DFT results

compound & space group & theory & result \\
\hline
MnCoSi$_2$ & P2$_1$ & r2SCAN & cell volume V 88.88 Å³; number of formula units Z 2 \\
Sc$_3$YAlN$_5$ & I4mm & PET-MAD-S 1.6 (machine-learned potential) & cell volume V 231.5 Å³; number of formula units Z 2 \\
MgIrAgIn & P4$_2$/mmc & r2SCAN & cell volume V (8 atoms) 135.8 Å³ \\
ScAlN2 & C2/m & HISS & cell volume V 182.2 Å³; number of atoms in the cell 16 \\
K$_3$PaTi$_2$Te$_6$ & C2/m & r²SCAN+rVV10 & cell volume V 769.0 Å³; number of atoms in the cell 24 \\
P$_2$Se & P2$_1$/m & rVV10 & cell volume V (Z = 2) 134.7 Å³ \\
RaSn$_3$ & P6$_3$/mmc & r2SCAN & cell volume V 273.5 Å³; number of atoms in the cell 8; volume per atom 34.19 Å³ \\
BeV$_2$O$_4$ & I4$_1$/a & r²SCAN+U & cell volume V 253.7 Å³; number of atoms in the cell 28 \\
BiAsO$_4$ & P2$_1$/m & PBEsol & cell volume V (Z = 2) 176.0 Å³ \\
WSnS$_3$Te & Imm2 & r2SCAN & cell volume V 645.3 Å³; number of formula units Z 4 \\
shandite Ni$_3$Sn$_2$S$_2$ & - & r2SCAN & cell volume V (hexagonal axes) 343.6 Å³; number of atoms in the cell 21; volume per atom 16.36 Å³ \\
ScTe & P-6m2 & r2SCAN & cell volume V (2 atoms) 50.98 Å³ \\
RhPt2Sn2 & P-3m1 & LDA & cell volume V 93.03 Å³; number of formula units Z 1 \\
Zr$_6$ZnC$_4$ & Cmcm & r2SCAN & cell volume V 668.8 Å³; number of formula units Z 4 \\
CaAcGe$_3$ & Cmcm & r2SCAN & cell volume V 514.4 Å³; number of formula units Z 4 \\
Ga$_2$Al$_3$As$_5$ & Cm & LDA & cell volume V (20 atoms) 447.3 Å³ \\